Simulation summary

Within r²SCAN, GeLa6S2Te3 in C2/m (uniaxial strain ∥ [010]: -1.2%) is found to have a largest La–ligand distance in the first coordination shell of 3.284 Å and a mean ε_trans of 0.363 %.